According to r²SCAN with spin–orbit coupling, hole-type charge carriers in CsBeF$_3$ [Pnma] (remark: The holes are so heavy that they may hop rather than move in bands, which the calculation assumes) has a Seebeck coefficient at 300 K (doping 1e+18 per cm³) of 791 μV/K, a Seebeck coefficient at 300 K (doping 1e+19 per cm³) of 593 μV/K, a Seebeck coefficient at 300 K (doping 1e+20 per cm³) of 394 μV/K and a Seebeck coefficient at 300 K (doping 1e+21 per cm³) of 196 μV/K.
According to HSE06 with spin–orbit coupling, conduction electrons in δ-yttrium(III) sulfide has a Seebeck coefficient at 300 K (doping 1e+18 per cm³) of -455 μV/K, a Seebeck coefficient at 300 K (doping 1e+19 per cm³) of -260 μV/K, a Seebeck coefficient at 300 K (doping 1e+20 per cm³) of -92 μV/K and a Seebeck coefficient at 300 K (doping 1e+21 per cm³) of -20 μV/K.
According to HSE06 with spin–orbit coupling, hole-type charge carriers in Ba$_4$Sn$_2$O [P2$_1$/m] has a Seebeck coefficient at 300 K (doping 1e+18 per cm³) of -14 μV/K, a Seebeck coefficient at 300 K (doping 1e+19 per cm³) of 1 μV/K, a Seebeck coefficient at 300 K (doping 1e+20 per cm³) of 65 μV/K and a Seebeck coefficient at 300 K (doping 1e+21 per cm³) of 9 μV/K.
At the HSE06 with spin–orbit coupling level, conduction electrons in Mg$_2$TaN$_3$ [C2/m] shows a Seebeck coefficient at 300 K (doping 1e+18 per cm³) of -398 μV/K, a Seebeck coefficient at 300 K (doping 1e+19 per cm³) of -208 μV/K, a Seebeck coefficient at 300 K (doping 1e+20 per cm³) of -69 μV/K and a Seebeck coefficient at 300 K (doping 1e+21 per cm³) of -41 μV/K.
According to r²SCAN with spin–orbit coupling, hole-type charge carriers in ScAlCO [P6$_3$mc] has a Seebeck coefficient at 300 K (doping 1e+18 per cm³) of 575 μV/K, a Seebeck coefficient at 300 K (doping 1e+19 per cm³) of 377 μV/K, a Seebeck coefficient at 300 K (doping 1e+20 per cm³) of 189 μV/K and a Seebeck coefficient at 300 K (doping 1e+21 per cm³) of 64 μV/K.
At the HSE06 with spin–orbit coupling level, conduction electrons in Sr$_2$ZnAs$_2$ [Cmc2$_1$] shows a Seebeck coefficient at 300 K (doping 1e+18 per cm³) of -254 μV/K, a Seebeck coefficient at 300 K (doping 1e+19 per cm³) of -97 μV/K and a Seebeck coefficient at 300 K (doping 1e+20 per cm³) of -59 μV/K.
At the HSE06 with spin–orbit coupling level, conduction electrons in ZnTa$_2$O$_6$ (zinc tantalate) [C2/m] shows a Seebeck coefficient at 300 K (doping 1e+18 per cm³) of -725 μV/K, a Seebeck coefficient at 300 K (doping 1e+19 per cm³) of -528 μV/K, a Seebeck coefficient at 300 K (doping 1e+20 per cm³) of -336 μV/K and a Seebeck coefficient at 300 K (doping 1e+21 per cm³) of -165 μV/K.
At the r²SCAN with spin–orbit coupling level, conduction electrons in HfTiSe$_4$ [P2/m] (remark: The undoped crystal's own electrons and holes change the coefficient by 10 μV/K or more up to 10²⁰ per cm³ at 300 K, up to 10²⁰ at 600 K and up to 10²¹ at 900 K, and the second set's often at heavier doping and lower temperature too. Those values, of which some even have their sign reversed, hang on the overlap, and on giving electrons and holes the same relaxation time. r2SCAN can close a real gap. HSE06 gives these bands a gap of 0.27 eV) shows a Seebeck coefficient at 300 K (doping 1e+18 per cm³) of 8 μV/K, a Seebeck coefficient at 300 K (doping 1e+19 per cm³) of -7 μV/K, a Seebeck coefficient at 300 K (doping 1e+20 per cm³) of -96 μV/K and a Seebeck coefficient at 300 K (doping 1e+21 per cm³) of -80 μV/K.
According to r²SCAN with spin–orbit coupling, holes in orthorhombic CaHfO3 [Pnma] has a Seebeck coefficient at 300 K (doping 1e+18 per cm³) of 605 μV/K, a Seebeck coefficient at 300 K (doping 1e+19 per cm³) of 409 μV/K, a Seebeck coefficient at 300 K (doping 1e+20 per cm³) of 229 μV/K and a Seebeck coefficient at 300 K (doping 1e+21 per cm³) of 100 μV/K.
At the r²SCAN with spin–orbit coupling level, hole-type charge carriers in Ca$_2$ZnBi$_2$ [Cmc2$_1$] (remark: The undoped crystal's own electrons and holes change the coefficient by 10 μV/K or more up to 10¹⁹ per cm³ at 300 K, up to 10²⁰ at 600 K and up to 10²⁰ at 900 K, and the second set's often at heavier doping and lower temperature too. Those values, of which some even have their sign reversed, hang on the overlap, and on giving electrons and holes the same relaxation time. r2SCAN can close a real gap. HSE06 gives these bands no gap) shows a Seebeck coefficient at 300 K (doping 1e+18 per cm³) of -15 μV/K, a Seebeck coefficient at 300 K (doping 1e+19 per cm³) of -9 μV/K and a Seebeck coefficient at 300 K (doping 1e+20 per cm³) of 41 μV/K.
At the HSE06 with spin–orbit coupling level, hole-type charge carriers in Cu$_2$SnTe$_3$ [Imm2] shows a Seebeck coefficient at 300 K (doping 1e+18 per cm³) of -20 μV/K, a Seebeck coefficient at 300 K (doping 1e+19 per cm³) of 19 μV/K, a Seebeck coefficient at 300 K (doping 1e+20 per cm³) of 73 μV/K and a Seebeck coefficient at 300 K (doping 1e+21 per cm³) of 29 μV/K.
According to HSE06 with spin–orbit coupling, conduction electrons in C$_6$H$_{16}$N$_2$O$_{10}$Te$_2$V$_2$ [P$\bar{1}$] has a Seebeck coefficient at 300 K (doping 1e+18 per cm³) of -684 μV/K, a Seebeck coefficient at 300 K (doping 1e+19 per cm³) of -485 μV/K, a Seebeck coefficient at 300 K (doping 1e+20 per cm³) of -285 μV/K and a Seebeck coefficient at 300 K (doping 1e+21 per cm³) of -83 μV/K.